Calculated properties

When PbBiVO5 in C2/m is calculated with hybrid DFT (HSE06), the theoretical least direct gap is 3.92 eV, the theoretical band gap with spin-orbit coupling is 3.48 eV and the theoretical least direct gap with spin-orbit coupling is 3.77 eV.
When PuHS in P-6m2 is calculated with hybrid DFT (HSE06), the theoretical least direct gap is 1.09 eV.
When Mg2Pb in Fm-3m is calculated with hybrid DFT (HSE06), the theoretical least direct gap is 0.64 eV and the theoretical band gap with spin-orbit coupling is 0.00 eV.
When Y6NiI10 in P-1 is calculated with hybrid DFT (HSE06), the theoretical least direct gap is 0.98 eV, the theoretical band gap with spin-orbit coupling is 0.87 eV and the theoretical least direct gap with spin-orbit coupling is 0.97 eV.
We ran hybrid DFT (HSE06) on NaB3H8 in Pmmn and found that its theoretical least direct gap is 6.21 eV and its theoretical band gap with spin-orbit coupling is 6.12 eV.
We ran hybrid DFT (HSE06) on cubic double perovskite Sr2AlTaO6 and found that its theoretical least direct gap is 5.23 eV and its theoretical band gap with spin-orbit coupling is 5.13 eV.
We ran QSGW on cubic CsPbCl3 (geometry: r2SCAN-rVV10) and found that its theoretical least direct gap is 4.58 eV.
When NdYBr3 in C2/m is calculated with hybrid DFT (HSE06) (remark: 4f levels left out), the theoretical least direct gap is 1.16 eV.